formula & space group & method & result \\
\hline
RbTlBi₂O₄ (rubidium thallium bismuth oxide) & P1 & DFT-r2SCAN & unit cell volume 169.4 Å³; number of formula units Z 1 \\
Hf₄CN₃ & I4/mmm & DFT-HSE06 & unit cell volume 188.8 Å³; number of atoms in the cell 16; volume per atom 11.80 Å³ \\
MgScS₂I & I4̄m2 & DFT-PBEsol & unit cell volume (Z = 2) 262.0 Å³ \\
MgZrNi2 & Immm & DFT-r2SCAN & unit cell volume (Z = 2) 119.7 Å³ \\
Rb₄RaAs₂ (rubidium radium arsenide) & Pnma & r²SCAN+rVV10 & unit cell volume (Z = 4) 1214 Å³ \\
full-Heusler FeNi₂Si & - & SevenNet-l3i5 (machine-learned potential) & unit cell volume 183.7 Å³; number of formula units Z 4; volume per atom 11.48 Å³ \\
FeOF & Pbca & r²SCAN+U & unit cell volume (Z = 8) 272.9 Å³ \\
RbBS₃ & P2₁/c & r²SCAN+D3(BJ) & unit cell volume (Z = 4) 459.1 Å³; volume per atom 22.96 Å³ \\
Lu₂CuSe₃Cl & R3m & r²SCAN+rVV10 & unit cell volume (hexagonal axes) 501.1 Å³; number of formula units Z 3; volume per atom 23.86 Å³ \\
Y₂O₂(CO₃) & C2/c & DFT-r2SCAN & unit cell volume (96 atoms) 1163 Å³ \\
Sr2Cu2PAs & P-6m2 & DFT-HSE06 & unit cell volume 130.4 Å³; number of formula units Z 1 \\
PdNi5 & P-6m2 & DFT-PBE & unit cell volume 70.94 Å³; number of atoms in the cell 6 \\